Simulation summary

Li5H4F (R3m) / DFT (r2SCAN) / net magnetization 0.00 μ_B/atom
ScV2Ga4 (I4/mmm) / DFT (r2SCAN) / crystal density 6.60 g/cm³
EuHfZr₂N₄ (R3m) / DFT (r2SCAN) / crystal density 9.19 g/cm³ / ΔE vs. competing phases 6 meV/atom / crystal binding energy relative to isolated atoms 6.73 eV/atom / total DOS at the Fermi energy 0.29 per eV per atom
AsSbSe2Te, sheet, two layers, turned 180°, Se over Te / PBE+D3(BJ) / interlayer binding energy of the bilayer 0.413 J m⁻²